{"formula": "BiMgO3", "sg": "R-3", "xc": "r2SCAN", "pressure derivative of the band gap [meV/GPa]": 30.1, "theoretical dE_g/d ln V [eV]": -3.97, "theoretical volume deformation potential of the minimum direct band gap [eV]": -4.84, "K [GPa]": 132}
{"formula": "HfTi2S6", "sg": "P-31m", "xc": "r2SCAN+rVV10", "elastic shear modulus [GPa]": 28.8, "elastic modulus (E) [GPa]": 70.0, "Poisson's coefficient ν": 0.21, "mass density [g/cm3]": 4.23, "K [GPa]": 31.9, "universal anisotropy factor A_U": 4.6}
{"formula": "MoSeS/ZrSeS bilayer", "xc": "r2SCAN+rVV10 with HSE06 band edges", "barrier height for electrons going from ZrSeS to MoSeS [eV]": 0.501}
{"formula": "FeTc2F8", "sg": "P-1", "xc": "r2SCAN+U", "energy above the hull (EAH) [meV/atom]": 14, "mass density [g/cm3]": 4.48}
{"formula": "LiLaCe2N4", "sg": "Cmcm", "xc": "r2SCAN", "average net Bader charge per Li atom [e]": 0.84, "average net Bader charge per La atom [e]": 1.88, "average net Bader charge per Ce atom [e]": 1.98, "average net Bader charge per N atom [e]": -1.67}
{"formula": "HgCd2Te2Se", "sg": "Cmc21", "case": "calculated at 300 K", "xc": "r2SCAN+rVV10", "median mean free path of heat carriers [nm]": 25, "median speed of heat-carrying phonons [km s⁻¹]": 1.3, "median lifetime of heat-carrying phonons [ps]": 18}
{"formula": "PrBi2O4Br", "sg": "P4/mmm", "xc": "r2SCAN", "u_rms,∥c(Pr, 298 K) [Å]": 0.093, "square root of the mean-square displacement (MSD) of Pr along an axis normal to c at 298 K [Å]": 0.070, "u_rms,∥c(Bi, 298 K) [Å]": 0.082, "square root of the mean-square displacement (MSD) of Bi along an axis normal to c at 298 K [Å]": 0.079, "u_rms,∥c(O, 298 K) [Å]": 0.099, "square root of the mean-square displacement (MSD) of O along an axis normal to c at 298 K [Å]": 0.082}
{"formula": "Sr3Ir3Ga8", "sg": "Immm", "xc": "r2SCAN", "minimum iridium–gallium bond distance d_min [Å]": 2.52, "minimum strontium–gallium bond distance d_min [Å]": 3.12}
{"formula": "Hf2CuAl3", "sg": "P63/mmc", "xc": "r2SCAN", "principal component of the electric field gradient at the hafnium site [×10²¹ V/m²]": -3.24, "EFG asymmetry parameter η at the Hf site": 0.00, "abs(C_Q) for Hf [MHz]": 264, "highest Hf NQR frequency [MHz]": 56.7, "principal component of the electric field gradient at the copper site [×10²¹ V/m²]": 2.92, "EFG asymmetry parameter η at the Cu site": 0.00}
{"formula": "Ca2Ni2GaC", "sg": "Immm", "xc": "r2SCAN", "average net Bader charge per Ca atom [e]": 1.40, "average net Bader charge per Ni atom [e]": -0.55, "average net Bader charge per Ga atom [e]": -0.32, "average net Bader charge per C atom [e]": -1.38}
{"formula": "KTlO", "sg": "C2/m", "case": "ε_[010] = -1.2%, uniaxial", "xc": "PET-OMat-S (machine-learned potential)", "total energy per atom referenced to zero strain [meV/atom]": 0.432, "σ_uniaxial (tensile > 0) [GPa]": -0.485}
{"formula": "Mg2GaVO6", "sg": "R3", "case": "calculated at 600 K", "xc": "r2SCAN", "median mean free path of heat carriers [nm]": 6.3, "median speed of heat-carrying phonons [km s⁻¹]": 4.1, "median lifetime of heat-carrying phonons [ps]": 1.4}
{"formula": "ordered Hg0.5Cd0.5Se2C2N2", "sg": "I-4", "xc": "r2SCAN", "theoretical lowest direct energy gap with spin–orbit effects [eV]": 2.75}
{"formula": "C8H10N4NiO6S2", "sg": "P-1", "xc": "r2SCAN+rVV10", "hole effective mass at 3 degrees from the crystallographic c direction [m_e]": 1.2, "hole effective mass m_h* at 17° to the [110] axis [m_e]": 2.1, "hole effective mass m_h* at 8° to the [1−10] axis [m_e]": 8.3}
{"formula": "C11H14BrKN4O2Pt", "sg": "C2/m", "xc": "r2SCAN+rVV10 shifted to the HSE06 gap", "direct absorption onset at α = 1 μm⁻¹ [eV]": 4.06, "theoretical excess of the optical onset over the energy gap [eV]": 0.18, "direct absorption onset at α = 10 μm⁻¹ [eV]": 4.14, "direct contribution to the absorption coefficient at 589 nm [per μm]": 0.00, "limiting efficiency of a 0.5-micrometre-thick solar cell based on the direct absorption spectrum [%]": 0.0}
{"formula": "K2Mn2CrO6", "sg": "C2", "xc": "r2SCAN+U", "minimum manganese–oxygen bond distance d_min [Å]": 1.88, "minimum chromium–oxygen bond distance d_min [Å]": 1.98, "minimum potassium–oxygen bond distance d_min [Å]": 2.60}
{"formula": "TiZn5", "sg": "Cmmm", "xc": "HSE06", "lowest zone-centre optic mode frequency (negative when imaginary) [cm^-1]": 110.9}
{"formula": "Sc3ZrRu2", "sg": "P4/mmm", "case": "99Ru Mössbauer resonance", "xc": "r2SCAN", "Ru isomer shift δ (vs. Ru metal) [mm/s]": -0.08, "Ru Mössbauer quadrupole coupling constant e²qQ [mm/s]": 0.21, "principal component of the electric field gradient at the ruthenium site [×10²¹ V/m²]": 2.72, "EFG asymmetry parameter η at the Ru site": 0.00}
{"formula": "HfTi6Sn4", "sg": "R-3m", "case": "(10-11) surface, ending in TiSn over Hf", "xc": "r2SCAN", "work function [eV]": 4.16}
{"formula": "half-Heusler TaCoSn", "sg": "F-43m", "case": "substitutional indium impurity at the tin site, in the growth regime where the defect forms most readily", "xc": "r2SCAN with HSE06 band edges", "remark": "further charges may be stable", "formation energy (E_F = E_g/2) [eV]": 0.75}
{"formula": "TlIn2GaSe4", "sg": "I222", "xc": "r2SCAN shifted to the HSE06 gap with spin–orbit coupling", "theoretical excess of the optical onset over the energy gap [eV]": 1.24, "direct absorption onset at α = 10 μm⁻¹ [eV]": 2.35, "direct contribution to the absorption coefficient at 589 nm [per μm]": 5.9, "limiting efficiency of a 0.5-micrometre-thick solar cell based on the direct absorption spectrum [%]": 6.6}
{"formula": "Au3AsSe4", "sg": "P-43m", "case": "at the lattice parameters of Ag3AsSe4", "xc": "r2SCAN", "theoretical bandgap [eV]": 0.00}
{"formula": "orthorhombic RuSb2(010) on top of tetragonal InGaP2(100) [zincblende (110)], lattice match 3", "xc": "r2SCAN+rVV10 with HSE06 band edges", "barrier height for holes going from RuSb2 to InGaP2 [eV]": 0.0629, "barrier height for electrons going from InGaP2 to RuSb2 [eV]": -1.20}
{"formula": "Ba3CdTi2O8", "sg": "P-3m1", "xc": "HSE06", "theoretical smallest direct gap [eV]": 5.59, "theoretical SOC-corrected band gap [eV]": 5.55}